Calculated properties

YAl2Ge2 (P-3m1), (0001) surface, ending in Al over Ge
functional: r2SCAN
E_surf: 0.81 J m-2

S17 Se6 Zn24 (I-4m2), (103)-oriented surface
functional: r2SCAN
remark: may be polar
E_surf: 0.54 J m-2

Cs2TlP7 (Cc), (10-1) surface
functional: r²SCAN+rVV10
E_surf: 0.24 J m-2

Ba1 Sn2 Sr1 Zn2 (P-3m1), (10-10)-oriented surface, terminated by Zn (out of ZnSn), with Sn (out of ZnSn) and BaSr beneath
functional: r2SCAN
E_surf: 0.71 J m-2